Simulation summary

crystal; space group; functional; result
hexagonal GaNbTiC; P-6m2; PET-OMat-S (machine-learned potential); "volume of the unit cell 114.0 Å³; number of atoms in the cell 8"
monoclinic Cd2Pb3S5; C2/m; PBEsol; unit cell volume (20 atoms) 466.9 Å³
orthorhombic Pd5FeV2; Pbam; r2SCAN; "conventional cell volume 229.3 Å³; number of atoms in the cell 16"
rhombohedral Hg2Cd3Se5; R3m; Stillinger-Weber (force field); "volume of the unit cell (hexagonal axes) 836.0 Å³; number of formula units Z 3"
tetragonal ReNb4; I4/m; r2SCAN; "unit cell volume 172.3 Å³; number of atoms in the cell 10"
cubic AlNaRb2Cl6; Fm-3m; revTPSS; cell volume V (Z = 4) 1060 Å³
orthorhombic GaAuTe2; Pmc2_1; HSE06; "conventional cell volume (Z = 2) 241.0 Å³; volume per atom 30.12 Å³"
tetragonal Sn2Zr; I4/mcm; r2SCAN; unit cell volume (Z = 4) 321.7 Å³